With r²SCAN+rVV10, we obtain for Cr2SnTe4 (Fd-3m) a volume of the unit cell (56 atoms) of 1668 Å³.
With r²SCAN+rVV10, we obtain for S2 Sc2 Se1 (Immm, #71) a volume of the unit cell (10 atoms) of 224.9 Å³.